rock-salt zirconium mononitride by DFT (r2SCAN) → C44 124.3 GPa, ν_VRH 0.252, speed of sound (longitudinal, polycrystalline) 8.097 km s⁻¹, v_t (polycrystal) 4.664 km s⁻¹, θ_D from elastic constants 672.2 K [expt.: C44 = 138 GPa (rock salt), Poisson's ratio = 0.25, Debye temperature = 515 K (B1, calorimetric, computed per mole of metal atoms, not per mole of all atoms, low-temperature specific heat)]
SrGaGeH in P3m1 by DFT (PBEsol) (remark: doubtful) → conduction-band effective mass 0.26 m_e